BaSi4O9 (C2), on the lattice of PbSi4O9
functional: mBJ
calculated lowest direct band-gap energy E_dir: 7.086 eV

MgGa2GeN4 (I-42m)
functional: r²SCAN+rVV10
bulk modulus B_0: 184 GPa

SeS (P1, No. 1), p-type conduction
functional: r²SCAN + SOC
highest power factor normalised by the relaxation time at 300 K: 18 ×10¹⁰ W/(m K² s)
highest power factor normalised by the relaxation time at 600 K: 44 ×10¹⁰ W/(m K² s)
highest power factor normalised by the relaxation time at 900 K: 61 ×10¹⁰ W/(m K² s)

Sr₃Al₃TaSi₂O₁₄ (P321, No. 150)
functional: HSE06
electronic part of the relative permittivity (ε_el): 2.94
optical index n: 1.71
birefringence: 0.023
R (below E_g): 0.069
optical polarizability: 27.6 Å³ per formula unit

LaBiO₂Cl₂ (P4mm, No. 99)
functional: r2SCAN
ΔH_f: -2.45 eV atom⁻¹

KCu₄AsS₄ (P2₁, No. 4), missing Cu atom, site 2a: 0.13 0.49 0.39
functional: HSE06
(0/−1) defect level above the top of the valence band: 0.13 eV
(0/−1) defect level below the bottom of the conduction band: 2.12 eV

MgB₇ (Imma, No. 74), Cu substituting for Mg
functional: r²SCAN, against HSE06's band edges
donor ionization energy ΔE_D from the conduction band edge: 1.56 eV
defect acceptor level above the valence band edge: 0.98 eV
depth of the defect's deepest level from the nearer band edge: 0.98 eV

SrPtSn (P4/nmm, No. 129)
functional: LDA
remark: doubtful: it includes the strain energy of another functional's geometry
ΔH_f: -0.74 eV atom⁻¹

Ag₅GaCl₈ (I4̄, No. 82)
functional: r²SCAN+rVV10 shifted to the HSE06 gap
direct absorption edge (α = 1 μm⁻¹): 3.20 eV
calculated E_onset − E_g: 0.17 eV
direct absorption edge (α = 10 μm⁻¹): 4.38 eV
α_dir(589 nm): 0.00 per μm
ideal PCE at 0.5 μm absorber thickness (direct transitions only): 2.8 %

CuCr₅Se₈ (F4̄3m, No. 216), T = 600 K
functional: r2SCAN
frequency below which phonons contribute 50% of κ_L: 44 cm-1
frequency below which phonons contribute 90% of κ_L: 92 cm-1

Ba8PdAu2 (C2/m)
functional: r2SCAN
shortest Ba–Pd distance: 3.14 angstrom
shortest Ba–Au distance: 3.29 angstrom

BaLaAu₂Sn₂ (P3̄m1, No. 164)
functional: r2SCAN
average Bader volume of Ba: 29.4 Å^3
average Bader volume of La: 22.4 Å^3
average Bader volume of Au: 30.4 Å^3
average Bader volume of Sn: 30.9 Å^3